First-principles data

Task: estimate the vdW-DF3-opt1 result for plattnerite (lead dioxide) ((100) biaxial strain, ε = +1.2%).
Answer: lowest optical phonon at the zone centre (negative if imaginary) 83.82 cm⁻¹

Q: What does PET-OMat-S (machine-learned potential) give for La3AuAl3Si2 (P-62m, no. 189)?
A: The lowest optical phonon at the zone centre (negative if imaginary) is 58.44 cm⁻¹.